When orthorhombic Ag₂ZnIn (space group Cmmm, orthorhombic) is calculated with DFT (r2SCAN), the DOS near EF (about ±0.2 eV) is 0.256 states/eV per atom and the average Fermi velocity is 11.30 10⁵ m/s. We ran DFT (r2SCAN) on tetragonal VPd₂Au₂ (space group I4/mmm, tetragonal) and found that its mean atomic volume is 15.8 Å³ per atom. We ran DFT (r2SCAN) on Rb2ZnGe (space group Cmcm) and found that its electron density-of-states effective mass is 0.63 mₑ, its effective density of states for electrons at T = 300 K is 1.3e+19 cm^-3, its splitting between the lowest and second-lowest conduction bands is 0.00 eV, its mh is 1.5 mₑ, its effective hole mass for density of states calculations is 1.8 mₑ and its effective density of states in the valence band at 300 K is 6.2e+19 cm^-3. We ran DFT (r2SCAN) on Sr3Al2O6 (space group I4/mmm) and found that its K0 is 134 GPa. We ran r2SCAN+U on FeAlF5 (space group Immm) and found that its asymptotic Curie temperature is -3.9 K. When TaW7 (space group Immm) is calculated with DFT-PBEsol, the mean atomic volume is 15.9 Å³ per atom. We ran r2SCAN+U+rVV10 on triclinic C₄H₁₆Cl₂CuN₄O₈ (space group P-1, triclinic) and found that its net spin moment is 0.03 Bohr magnetons per atom. We ran DFT (r2SCAN) on 193Ir Mössbauer spectroscopy of rhombohedral Ba₂GeIr₃O₁₂ (space group R-3m, rhombohedral) and found that its Ir isomer shift relative to Ir metal is 0.29 mm/s.